{"compound": "Zn2Ti3O8", "space_group": "P4332", "system": "electrons", "method": "r²SCAN + spin-orbit coupling", "Seebeck coefficient at 900 K and a carrier concentration of 1e+18 cm⁻³ [uV/K]": -630, "Seebeck coefficient at 900 K and a carrier concentration of 1e+19 cm⁻³ [uV/K]": -432, "Seebeck coefficient at 900 K and a carrier concentration of 1e+20 cm⁻³ [uV/K]": -239}
{"compound": "LiSi2N3", "space_group": "Cmc21", "system": "holes", "method": "r²SCAN + spin-orbit coupling", "Seebeck coefficient at 900 K and a carrier concentration of 1e+18 cm⁻³ [uV/K]": 808, "Seebeck coefficient at 900 K and a carrier concentration of 1e+19 cm⁻³ [uV/K]": 610, "Seebeck coefficient at 900 K and a carrier concentration of 1e+20 cm⁻³ [uV/K]": 411, "Seebeck coefficient at 900 K and a carrier concentration of 1e+21 cm⁻³ [uV/K]": 216}